Calculated properties

r²SCAN gives TiPdAuIn (F-43m) an ωp of 4.33 eV, a √⟨v_F²⟩ of 4.73 ×10⁵ m/s and a ρ·λ of 12.8 ×10⁻¹⁶ Ω m².